Simulation summary

crystal, symmetry, case, method, adsorption energy of CO by HSE06 [eV]
Sr2Sn, Pnma, (001) surface, the study of adsorption in HSE06 (starting from r2SCAN's structures), -0.76
chalcopyrite cadmium silicon diarsenide, -, (110) face, the study of adsorption in HSE06 (starting from r2SCAN's structures), -0.29